compound, symmetry, theory, result
Na2Ba2UO2S4, P-1, DFT (PBEsol), unit-cell volume (Z = 1) 249.6 Å³
Mg4TeS3, Amm2, HSE06 hybrid DFT, conventional cell volume 416.8 Å³; number of atoms in the cell 16
CsRbSn2O3, R-3m, DFT (PBEsol), "unit-cell volume (hexagonal axes, Z = 3) 513.5 Å³; volume per atom 24.45 Å³"
Al2ZrO5, Cmcm, HISS, volume of the conventional unit cell 352.2 Å³; number of formula units Z 4